Computed values

With HSE06 + SOC, we obtain for electrons in diamond-cubic Ge (Fd-3m) a maximum power factor per unit relaxation time (PF/τ) for Seebeck magnitudes ≥ 100 μV/K at 300 K of 14 ×10¹⁰ W/(m K² s), a maximum power factor per unit relaxation time (PF/τ) for Seebeck magnitudes ≥ 100 μV/K at 600 K of 45 ×10¹⁰ W/(m K² s) and a maximum power factor per unit relaxation time (PF/τ) for Seebeck magnitudes ≥ 100 μV/K at 900 K of 120 ×10¹⁰ W/(m K² s).
Calculations on conduction electrons in orthorhombic perovskite CdF₃K with r2SCAN + SOC yield a (PF/τ)_max (300 K) of 3.0 ×10¹⁰ W/(m K² s), a (PF/τ)_max (600 K) of 8.2 ×10¹⁰ W/(m K² s) and a (PF/τ)_max (900 K) of 15 ×10¹⁰ W/(m K² s).
With r2SCAN + SOC, we obtain for hole transport in AgF₄Rh (P2₁/c) (remark: The undoped crystal's own electrons and holes change the coefficient by 10 μV/K or more up to 10¹⁸ per cm³ at 600 K and up to 10¹⁹ at 900 K, and the second set's often at heavier doping and lower temperature too. Those values hang on the gap, and on giving electrons and holes the same relaxation time. r2SCAN usually makes a gap too narrow. HSE06 gives these bands a gap of 2.27 eV) a (PF/τ)_max (300 K) of 8.1 ×10¹⁰ W/(m K² s), a (PF/τ)_max (600 K) of 19 ×10¹⁰ W/(m K² s) and a (PF/τ)_max (900 K) of 24 ×10¹⁰ W/(m K² s).
With r2SCAN + SOC, we obtain for conduction electrons in AlMgNO (Pca2₁) a (PF/τ)_max (300 K) of 2.4 ×10¹⁰ W/(m K² s), a (PF/τ)_max (600 K) of 6.6 ×10¹⁰ W/(m K² s) and a (PF/τ)_max (900 K) of 12 ×10¹⁰ W/(m K² s).
With r2SCAN + SOC, we obtain for conduction electrons in Cl₄OW (I4) a (PF/τ)_max (300 K) of 6.2 ×10¹⁰ W/(m K² s), a (PF/τ)_max (600 K) of 11 ×10¹⁰ W/(m K² s) and a (PF/τ)_max (900 K) of 11 ×10¹⁰ W/(m K² s).
Calculations on hole transport in Hf₃N₆P (Cmc2₁) with HSE06 + SOC yield a (PF/τ)_max (300 K) of 0.24 ×10¹⁰ W/(m K² s), a (PF/τ)_max (600 K) of 0.98 ×10¹⁰ W/(m K² s) and a (PF/τ)_max (900 K) of 2.4 ×10¹⁰ W/(m K² s).
With HSE, we obtain for hole transport in RbS₂Sm (R3̄m) a (PF/τ)_max (300 K) of 11 ×10¹⁰ W/(m K² s), a (PF/τ)_max (600 K) of 25 ×10¹⁰ W/(m K² s) and a (PF/τ)_max (900 K) of 48 ×10¹⁰ W/(m K² s).
Calculations on hole transport in Sb₂Se₃ (C2/m) with r2SCAN + SOC (remark: The undoped crystal's own electrons and holes change the coefficient by 10 μV/K or more up to 10¹⁸ per cm³ at 600 K and up to 10¹⁹ at 900 K, and the second set's often at heavier doping and lower temperature too. Those values, of which some even have their sign reversed, hang on the gap, and on giving electrons and holes the same relaxation time. r2SCAN usually makes a gap too narrow. HSE06 gives these bands a gap of 0.75 eV) yield a (PF/τ)_max (600 K) of 41 ×10¹⁰ W/(m K² s) and a (PF/τ)_max (900 K) of 58 ×10¹⁰ W/(m K² s).